Simulation summary

## Y4Fe6NiSi9 [C2]
r²SCAN results
K_0: 120 GPa

## Cu3SeS [P6_3mc]
r²SCAN results
K_0: 84 GPa

## antiperovskite Pr3InN [Pm-3m]
r2SCAN+rVV10 results
K_0: 80 GPa

## LiPrSn [P6_3mc]
r²SCAN results
K_0: 51 GPa

## Ag4TiTe4 [I-42m]
HISS+SOC results
K_0: 36 GPa

## PdAu4In2 [Cmmm]
r²SCAN results
K_0: 118 GPa

## MgBe3SeTe3 [Amm2]
MACE-MPA-0 (machine-learned potential) results
K_0: 56 GPa

## C10H6Cl4O2P2 [P2_1]
r2SCAN+rVV10 results
K_0: 11 GPa

## Mg2RhPt2 [I4/mmm]
PBEsol results
K_0: 156 GPa

## MgTi4InN2 [P-6m2]
PBEsol results
K_0: 127 GPa

## C10H14Cu2I2N4Se2 [P2_1/c]
r2SCAN+rVV10 results
K_0: 19 GPa

## GdWO4Cl [C2/m]
r²SCAN results
K_0: 74 GPa

## Cs2AgAuS2 [P-6m2]
LDA+SOC results
K_0: 46 GPa

## AuPbSb [F-43m]
LDA results
K_0: 75 GPa

## AlBNP [C2/m]
rev-vdW-DF2 results
K_0: 117 GPa

## Zr5AlSb2 [I4/mcm]
r²SCAN results
K_0: 117 GPa

## CrAsS3 [Pnma]
r2SCAN+rVV10 results
K_0: 37 GPa

## BiMg2O4 [C2/m]
r²SCAN results
K_0: 116 GPa

## ordered CaSn2Se2.5S0.5 [Cmmm]
PBEsol results
K_0: 55 GPa

## InBiTe2 [R3m]
r²SCAN results
K_0: 21 GPa

## Ca2LaYTe4 [P2/m]
r2SCAN+rVV10 results
K_0: 52 GPa

## TaMnIrGa [F-43m]
r²SCAN results
K_0: 255 GPa

## C12H32Br2CoO10 [P-1]
r2SCAN+rVV10 results
K_0: 15 GPa

## La6AgAl [I4/mmm]
r²SCAN results
K_0: 38 GPa

## HfTe5 [Cmcm]
r2SCAN+rVV10 results
K_0: 25 GPa

## La4Ru3 [C2/m]
r²SCAN results
K_0: 62 GPa

## Er2Re4Mn3B6 [R-3m]
r²SCAN results
K_0: 172 GPa

## Hf10PdPt [C2/m], on the lattice of Ti10PdPt
r²SCAN results
K_0: 259 GPa

## TcRu3 [P6_3/mmc]
r²SCAN results
K_0: 338 GPa

## Sc3SnN [Pm-3m]
r²SCAN results
K_0: 116 GPa

## Y6C2AsS3 [C2/m]
r²SCAN results
K_0: 99 GPa

## CoRuGaGe [F-43m]
r²SCAN results
K_0: 196 GPa